Co4Ga3Ti2 (P-3m1) | r2SCAN meta-GGA | Ga 4p orbital occupancy per atom 2.6 | occupied Ga 4p band centre relative to E_F -4.06 eV
Ba3LaInO6 (R-3c), at 300 K | r2SCAN meta-GGA | phonon frequency below which 50% of the heat is carried 48 cm^-1 | phonon frequency below which 90% of the heat is carried 189 cm^-1
Ti3TaN (Pm-3m), (100) surface | r2SCAN meta-GGA (remark: on the TiTa side of (100), O nearest to Ta and Ti, H to Ta) | ΔE‡_diss(H2O*, r²SCAN) 0.10 eV | r2SCAN saddle-point energy for H2O dissociation -0.782 eV
InSnTe (R-3m), electrons | r2SCAN with spin–orbit coupling (remark: The undoped crystal's own electrons and holes change the coefficient by 10 μV/K or more up to 10¹⁸ per cm³ at 300 K, up to 10¹⁸ at 600 K and up to 10¹⁹ at 900 K, and the second set's often at heavier doping and lower temperature too. Those values hang on the gap, and on giving electrons and holes the same relaxation time. r2SCAN usually makes a gap too narrow. HSE06 gives these bands a gap of 0.20 eV) | Seebeck coefficient (1e+18 cm⁻³ doping, 900 K) -84 μV K⁻¹ | Seebeck coefficient (1e+19 cm⁻³ doping, 900 K) -160 μV K⁻¹ | Seebeck coefficient (1e+20 cm⁻³ doping, 900 K) -181 μV K⁻¹
Al3Mo5 (Imm2) | EAM (force field) (remark: doubtful: it relaxed to a cell whose proportions differ from the given one's by over 8%) | atomic volume 16.3 Å³/atom
Ba6Sr4V6O25 (P3), (01-11) surface | r2SCAN meta-GGA | surface energy γ 0.66 J m-2
Pd8AuZn2 (C2/m) | r2SCAN meta-GGA | atomic volume 14.8 Å³/atom
AlCOSc (R-3m), at 600 K | r2SCAN meta-GGA | median mean free path (MFP) of heat-conducting phonons 22 nm | median v_g of heat-carrying phonons 5.2 km s⁻¹ | median τ of heat-carrying phonons 3.8 ps
NO2 (P1), (010) surface | r2SCAN+rVV10 (remark: may be polar) | surface energy γ 0.31 J m-2
CdMnGeO4 (Imma), (001) surface | r2SCAN+U+rVV10 | VBM depth below vacuum 5.74 eV
Al2O6SrTh (I4/mmm) | a fit to the RPA's screening (on r2SCAN's bands) | screening wave vector 1.49 Å⁻¹
GeSe4Yb2 (P21/m) | HSE06 hybrid DFT | calculated E_g 1.09 eV
Cs3I4NO3Zn (Pnma) | r2SCAN+rVV10 shifted to the HSE06 gap | refractive index extrapolated to infinite wavelength 1.80 | clamped-ion dielectric permittivity ε(∞) 3.23 | index of refraction n for 589 nm light 1.84 | long-wavelength Δn 0.051 | birefringence at a wavelength of 589 nm 0.055 | Abbe's number 28
CaPt2 (P63/mmc), neutral Ca-on-Pt antisite (site 1 of 2), 36-atom cell | HSE06 hybrid DFT | DOS near E_F (about ±0.4 eV) 0.370 states/eV per atom
SSbSc2 (R-3m) | SevenNet-l3i5 (machine-learned potential) | minimum optical phonon frequency ω_min at the Γ point (imaginary modes negative) 102.9 cm^-1
4H-SZn, point defect S_Zn, site 2b at 1/3 2/3 0.25 | HSE06 hybrid DFT | E_ZPL (hole capture, initial charge -1) 2.02 eV | lattice relaxation energy for hole capture by the -1 charge state 1.05 eV | average vibrational quantum for hole capture by a center of charge -1 22 meV | lower limit on the Huang–Rhys factor for hole capture by a center of charge -1 47.9 | classical barrier for nonradiative hole capture in charge state -1 0.23 eV | vertical emission energy for radiative hole capture by the -1 state 0.98 eV
PdY2Zn (P4/mmm) | r2SCAN meta-GGA | heat of formation -0.63 eV/atom
NTaV (Cm) | MACE-MPA-0 (machine-learned potential) | atomic volume 12.2 Å³/atom
CdO9P2V2 (Pnma) | r2SCAN+U | magnetic polarization J 0.28 T
AuCoSe2 (P21/m) | r2SCAN meta-GGA | electric field gradient V_zz at Co 4.22 ×10²¹ V/m² | electric field gradient asymmetry η at the cobalt nucleus 0.01 | Co NQCC (absolute value) 42.9 MHz | highest-frequency Co NQR line 9.18 MHz
CaIn2PbBr6 (R3), neutral Br vacancy (site 1 of 2), 30-atom cell, from the pure elements | HSE06 hybrid DFT (remark: doubtful: it includes the strain energy of another functional's geometry) | formation energy E_f 3.08 eV
PaPu2Zn6 (R-3m) | r2SCAN meta-GGA | density of states at the Fermi energy 0.41 per eV per atom
(30-1)-oriented PrS6Y3 surface (P21/m), terminated by S over 2 S | r2SCAN meta-GGA | surface energy γ 0.67 J m-2
CsHg2S2Br (Pmmn) | r2SCAN+rVV10 | atomic volume 30.7 Å³/atom